DFT results

ordered Mg0.4Cd0.6Te0.2S0.8 (I-4m2) by r²SCAN+rVV10 -> constant-volume heat capacity (Cv, 50 K) 15.4 J/(mol K), constant-volume heat capacity (Cv, 100 K) 28.8 J/(mol K), constant-volume heat capacity (Cv, 200 K) 41.6 J/(mol K), constant-volume heat capacity (Cv, 298 K) 45.8 J/(mol K), constant-volume heat capacity (Cv, 600 K) 48.8 J/(mol K), constant-volume heat capacity (Cv, 1000 K) 49.4 J/(mol K)